PtTe5 (P2/m) (+2.25% shear strain between [010] and [100]) was studied in r2SCAN, where its density of states N(E) averaged over approximately EF ± 0.2 eV equals 0.231 states/eV per atom, its strain energy per atom equals 1.489 meV atom⁻¹ and its shear stress σs equals 0.729 GPa.

Cu5Mn (Cmmm) was studied in HSE06, where its density of states N(E) averaged over approximately EF ± 0.2 eV equals 0.268 states/eV per atom, its spin polarization P close to the Fermi level equals -6.38 % and its largest atomic spin magnetic moment equals 4.378 Bohr magnetons.

Within PBEsol, Ga3ZnCo4 (R-3m) is found to have a density of states N(E) averaged over approximately EF ± 0.2 eV of 0.339 states/eV per atom.

Within rVV10, Pt3Se4Te2 (P3m1) (+1.6% uniaxial strain along [11-20]) is found to have a density of states N(E) averaged over approximately EF ± 0.2 eV of 0.355 states/eV per atom, a strain energy per atom of 1.936 meV atom⁻¹ and an axial stress under uniaxial loading (tensile positive) of 1.667 GPa.

Within LDA (VWN), ZrSi (Cmmm) is found to have a density of states N(E) averaged over approximately EF ± 0.2 eV of 0.481 states/eV per atom and a ⟨vF⟩ of 4.328 10⁵ m/s.

Within MS0, Ru3WN4 (P3m1) is found to have a density of states N(E) averaged over approximately EF ± 0.2 eV of 0.491 states/eV per atom.

IrNbTaTi (F-43m) (-1% biaxial strain in the (001) plane) was studied in r2SCAN+SOC, where its density of states N(E) averaged over approximately EF ± 0.2 eV equals 0.712 states/eV per atom, its ⟨vF⟩ equals 3.657 10⁵ m/s, its strain energy per atom equals 3.762 meV atom⁻¹ and its avg. in-plane stress (+ = tension) equals -3.806 GPa.

Mo3Nb5 (P4/mmm) (at 4.5 GPa) was studied in mBEEF, where its density of states N(E) averaged over approximately EF ± 0.2 eV equals 0.680 states/eV per atom.

Pd4Mn3Fe2 (C2/m) was studied in HSE06 (remark: not the ground state), where its density of states N(E) averaged over approximately EF ± 0.2 eV equals 0.381 states/eV per atom, its spin polarization P close to the Fermi level equals -37.51 % and its largest atomic spin magnetic moment equals 4.254 Bohr magnetons.

Ni2AuSn4 (R-3m) (at 4 GPa) was studied in BLYP, where its density of states N(E) averaged over approximately EF ± 0.2 eV equals 0.366 states/eV per atom.

Pb2ZnPdLa (I-4m2) was studied in WC, where its density of states N(E) averaged over approximately EF ± 0.2 eV equals 0.293 states/eV per atom.

AlCr4Mo (F-43m) (+0.75% uniaxial strain along [110]) was studied in LDA, where its density of states N(E) averaged over approximately EF ± 0.2 eV equals 0.654 states/eV per atom.

LiCo2Ge (Fm-3m) was studied in AM05, where its density of states N(E) averaged over approximately EF ± 0.2 eV equals 0.642 states/eV per atom and its ⟨vF⟩ equals 3.504 10⁵ m/s.

Within r2SCAN, SnCuSc (P63mc) (on the lattice of ScPtSn) is found to have a density of states N(E) averaged over approximately EF ± 0.2 eV of 0.177 states/eV per atom, an isotropically averaged Drude plasma energy of 1.952 eV, an ab-plane unscreened plasma frequency of 2.176 eV, a c-axis Drude plasma frequency of 1.400 eV, an orientation-averaged ρλ product of 61.87 10⁻¹⁶ Ω m² and a resistivity–mean free path product in the basal plane of 51.15 10⁻¹⁶ Ω m².

Within PBEsol, the (11-20) surface of UV2O6 (P-31m) (4.9 Å film) (remark: doubtful) is found to have a density of states N(E) averaged over approximately EF ± 0.2 eV of 0.538 states/eV per atom and a spin polarization P close to the Fermi level of 34.25 %.

Within LDA+SOC, HfTi3C4 (Cmmm) is found to have a density of states N(E) averaged over approximately EF ± 0.2 eV of 0.151 states/eV per atom.

AuPtSr4 (P4/mmm) was studied in LAK, where its density of states N(E) averaged over approximately EF ± 0.2 eV equals 0.618 states/eV per atom.

Within LDA, Mo3V2Nb4 (P-3m1) is found to have a density of states N(E) averaged over approximately EF ± 0.2 eV of 1.031 states/eV per atom.

Al6TiLu (P4/mmm) was studied in PBEsol, where its density of states N(E) averaged over approximately EF ± 0.2 eV equals 0.356 states/eV per atom, its isotropic shear modulus μ (Hill approximation) equals 72.46 GPa, its isotropic Young's modulus in the Voigt–Reuss–Hill (VRH) scheme equals 174.3 GPa, its C11 equals 189.0 GPa, its C12 equals 50.58 GPa and its C13 equals 53.50 GPa.

Within r2SCAN, V3CP (Cmcm) (+1% biaxial strain in the (001) plane) is found to have a density of states N(E) averaged over approximately EF ± 0.2 eV of 0.694 states/eV per atom, a strain energy per atom of 2.354 meV atom⁻¹ and an avg. in-plane stress (+ = tension) of 3.353 GPa.

Within optB88-vdW, Al2Cu3AgIr2 (R3m) (on the lattice of Ni2AgCu3Al2) is found to have a density of states N(E) averaged over approximately EF ± 0.2 eV of 0.411 states/eV per atom.

Within PBEsol, AlIn2Zr3 (P4/mmm) is found to have a density of states N(E) averaged over approximately EF ± 0.2 eV of 0.764 states/eV per atom, an isotropic shear modulus μ (Hill approximation) of 52.61 GPa, an isotropic Young's modulus in the Voigt–Reuss–Hill (VRH) scheme of 135.4 GPa, a C11 of 162.9 GPa, a C12 of 71.68 GPa and a C13 of 81.98 GPa.

GaIn2Te3 (P-3m1) (+1% biaxial strain in the (0001) plane) was studied in vdW-DF2, where its density of states N(E) averaged over approximately EF ± 0.2 eV equals 0.495 states/eV per atom and its avg. in-plane stress (+ = tension) equals 0.475 GPa.

Al3Ti (P63/mmc) was studied in N12-SX, where its density of states N(E) averaged over approximately EF ± 0.2 eV equals 0.412 states/eV per atom.

the NiCoSrP2 (100) surface (I-4m2) (7.6 Å film) was studied in LDA, where its density of states N(E) averaged over approximately EF ± 0.2 eV equals 0.571 states/eV per atom and its largest atomic spin magnetic moment equals 0.000 Bohr magnetons.

Within PBEsol, BaMgAgGa (R3m) is found to have a density of states N(E) averaged over approximately EF ± 0.2 eV of 0.641 states/eV per atom, a ⟨vF⟩ of 3.507 10⁵ m/s, an isotropic shear modulus μ (Hill approximation) of 14.32 GPa, an isotropic Young's modulus in the Voigt–Reuss–Hill (VRH) scheme of 37.96 GPa, a C11 of 77.84 GPa and a C12 of 29.73 GPa.

Within BEEF-vdW, Al3AgPr (I4mm) (-0.75% biaxial strain in the (100) plane) is found to have a density of states N(E) averaged over approximately EF ± 0.2 eV of 1.073 states/eV per atom, a spin polarization P close to the Fermi level of 68.17 % and a largest atomic spin magnetic moment of 2.090 Bohr magnetons.

Within vdW-DF-cx, Nb2ScB6 (P6/mmm) is found to have a density of states N(E) averaged over approximately EF ± 0.2 eV of 0.217 states/eV per atom.

PdMoTi2 (P4/mmm) was studied in MS1, where its density of states N(E) averaged over approximately EF ± 0.2 eV equals 0.695 states/eV per atom and its ⟨vF⟩ equals 3.461 10⁵ m/s.

V3Ti3C4 (P3m1) was studied in mBEEF, where its density of states N(E) averaged over approximately EF ± 0.2 eV equals 0.447 states/eV per atom, its spin polarization P close to the Fermi level equals 1.27 % and its largest atomic spin magnetic moment equals 0.952 Bohr magnetons.

Pd3V2 (I4/mmm) was studied in PBEsol+SOC, where its density of states N(E) averaged over approximately EF ± 0.2 eV equals 1.019 states/eV per atom.

PbCoMn2 (F-43m) was studied in rev-vdW-DF2+SOC, where its density of states N(E) averaged over approximately EF ± 0.2 eV equals 1.212 states/eV per atom, its largest atomic spin magnetic moment equals 3.352 Bohr magnetons and its highest atom-resolved orbital moment mL in absolute value equals 0.077 Bohr magnetons.